Computed values

* CaMg12 in I4/mmm: r2SCAN+rVV10 total magnetic moment 0.00 μB per formula unit